DFT results

With r2SCAN meta-GGA, we obtain for Ti₄PdPt (space group P4/mmm) a colour CIELAB (L*) of 83, a colour CIELAB (a*) of -1, a colour CIELAB (b*) of 5 and a colour CIELAB (C*) of 5.
Calculations on MgAgZn (space group Immm) with r2SCAN meta-GGA yield a colour CIELAB (L*) of 87, a colour CIELAB (a*) of 1, a colour CIELAB (b*) of -3 and a colour CIELAB (C*) of 3.
Calculations on Sc₃RuGa₃Si₂ (space group P6̄2m) with r2SCAN meta-GGA yield a colour CIELAB (L*) of 75, a colour CIELAB (a*) of 2, a colour CIELAB (b*) of -7 and a colour CIELAB (C*) of 7.
Calculations on Y₂PtGa (space group P4/mmm) with r2SCAN meta-GGA yield a colour CIELAB (L*) of 75, a colour CIELAB (a*) of 2, a colour CIELAB (b*) of 3 and a colour CIELAB (C*) of 4.
Calculations on Hf₄CoCu (space group P4/mmm) with r2SCAN meta-GGA yield a colour CIELAB (L*) of 78, a colour CIELAB (a*) of 1, a colour CIELAB (b*) of 1 and a colour CIELAB (C*) of 1.
Calculations on VMnRuAl (space group P4mm) with r2SCAN meta-GGA yield a colour CIELAB (L*) of 79, a colour CIELAB (a*) of 1, a colour CIELAB (b*) of 3 and a colour CIELAB (C*) of 3.
With r2SCAN meta-GGA, we obtain for Co₃RuAl₄ (space group P4/mmm) a colour CIELAB (L*) of 76 and a colour CIELAB (a*) of -1.
Calculations on TaFeNiRh (space group Pmmm) with r2SCAN meta-GGA yield a colour CIELAB (L*) of 83, a colour CIELAB (a*) of -1, a colour CIELAB (b*) of 1 and a colour CIELAB (C*) of 1.
Calculations on ScHfNi₄Ga₂ (space group P6̄m2) with r2SCAN meta-GGA yield a colour CIELAB (L*) of 73, a colour CIELAB (a*) of 4, a colour CIELAB (b*) of 0.00 and a colour CIELAB (C*) of 4.
Calculations on FePtP (space group P4/nmm) with r2SCAN meta-GGA yield a colour CIELAB (L*) of 73, a colour CIELAB (a*) of 0.00, a colour CIELAB (b*) of 0.00 and a colour CIELAB (C*) of 0.00.
With r2SCAN meta-GGA, we obtain for W₆Mo₂Cr (space group Fmmm) a colour CIELAB (L*) of 80, a colour CIELAB (a*) of 1, a colour CIELAB (b*) of -1 and a colour CIELAB (C*) of 1.
With r2SCAN meta-GGA, we obtain for Mg₂Pd₉Au (space group P4/mmm) a colour CIELAB (L*) of 83, a colour CIELAB (a*) of 1, a colour CIELAB (b*) of 2 and a colour CIELAB (C*) of 2.
With r2SCAN meta-GGA, we obtain for CaSc₂ (space group P4/nmm) a colour CIELAB (L*) of 81, a colour CIELAB (a*) of -1, a colour CIELAB (b*) of 16 and a colour CIELAB (C*) of 16.
Calculations on Co₂NiSb₆ (space group P3̄1m) with r2SCAN meta-GGA yield a colour CIELAB (L*) of 83, a colour CIELAB (a*) of 1, a colour CIELAB (b*) of -1 and a colour CIELAB (C*) of 1.
Calculations on ZrPdPtAl (space group F4̄3m) with r2SCAN meta-GGA yield a colour CIELAB (L*) of 70, a colour CIELAB (a*) of -2, a colour CIELAB (b*) of 9 and a colour CIELAB (C*) of 10.
Calculations on La₄Pd₁₂P (space group I4mm) with r2SCAN meta-GGA yield a colour CIELAB (L*) of 73, a colour CIELAB (a*) of 2, a colour CIELAB (b*) of -3 and a colour CIELAB (C*) of 3.
With r2SCAN meta-GGA, we obtain for ScZnGa₆ (space group Cmmm) a colour CIELAB (L*) of 90, a colour CIELAB (a*) of 0.00, a colour CIELAB (b*) of 2 and a colour CIELAB (C*) of 2.
With r2SCAN meta-GGA, we obtain for AgPd₃O₆ (space group Cmmm) a colour CIELAB (L*) of 72, a colour CIELAB (a*) of 0.00, a colour CIELAB (b*) of -1 and a colour CIELAB (C*) of 1.
With r2SCAN meta-GGA, we obtain for SrRh₂Zn₅ (space group Immm) a colour CIELAB (L*) of 83, a colour CIELAB (a*) of 2, a colour CIELAB (b*) of 8 and a colour CIELAB (C*) of 8.
Calculations on ZrCuGeAs (space group P4/nmm) with r2SCAN meta-GGA yield a colour CIELAB (L*) of 76, a colour CIELAB (a*) of -3, a colour CIELAB (b*) of 2 and a colour CIELAB (C*) of 4.
With r2SCAN meta-GGA, we obtain for Fe₂Co₃Zn (space group Cmmm) a colour CIELAB (L*) of 80, a colour CIELAB (a*) of 3, a colour CIELAB (b*) of 2 and a colour CIELAB (C*) of 4.
With r2SCAN meta-GGA, we obtain for UTl₃ (space group Pm3̄m) a colour CIELAB (L*) of 87, a colour CIELAB (a*) of -1, a colour CIELAB (b*) of 6 and a colour CIELAB (C*) of 6.
Calculations on Y₂Cu₇Al₃ (space group P2/m) with r2SCAN meta-GGA yield a colour CIELAB (L*) of 76, a colour CIELAB (a*) of 8, a colour CIELAB (b*) of 15 and a colour CIELAB (C*) of 17.
With r2SCAN meta-GGA, we obtain for CaFeRuB₂ (space group I4̄m2) a colour CIELAB (L*) of 68, a colour CIELAB (a*) of -1, a colour CIELAB (b*) of 4 and a colour CIELAB (C*) of 4.
Calculations on Ba₂RuPtGa₆ (space group R3̄m) with r2SCAN meta-GGA yield a colour CIELAB (L*) of 76, a colour CIELAB (a*) of 1, a colour CIELAB (b*) of -1 and a colour CIELAB (C*) of 1.
With r²SCAN+rVV10, we obtain for Sr₂Ag₂BiSb (space group P6̄m2) a colour CIELAB (L*) of 78, a colour CIELAB (a*) of -6, a colour CIELAB (b*) of -2 and a colour CIELAB (C*) of 6.
Calculations on Ag2NiO2 (space group C2/m) with r2SCAN meta-GGA yield a colour CIELAB (L*) of 65, a colour CIELAB (a*) of 0.00, a colour CIELAB (b*) of 3 and a colour CIELAB (C*) of 3.
With r2SCAN meta-GGA, we obtain for Ba₂CuZn₇ (space group P4̄m2) a colour CIELAB (L*) of 85, a colour CIELAB (a*) of -2, a colour CIELAB (b*) of 4 and a colour CIELAB (C*) of 5.
With r²SCAN+rVV10, we obtain for Ag₂CuSiTe₄ (space group I4̄) a colour CIELAB (L*) of 57, a colour CIELAB (a*) of 1, a colour CIELAB (b*) of -4 and a colour CIELAB (C*) of 4.
With r2SCAN meta-GGA, we obtain for Ti2PdPtCu2Al2 (space group P-4m2) a colour CIELAB (L*) of 73, a colour CIELAB (a*) of 4, a colour CIELAB (b*) of 6 and a colour CIELAB (C*) of 7.
With r2SCAN meta-GGA, we obtain for dhcp Co (space group P63/mmc) a colour CIELAB (L*) of 85, a colour CIELAB (a*) of 0.00, a colour CIELAB (b*) of 0.00 and a colour CIELAB (C*) of 0.00.
Calculations on Y₂Ni₃ (space group Fdd2) with r2SCAN meta-GGA yield a colour CIELAB (L*) of 80, a colour CIELAB (a*) of 1, a colour CIELAB (b*) of 3 and a colour CIELAB (C*) of 4.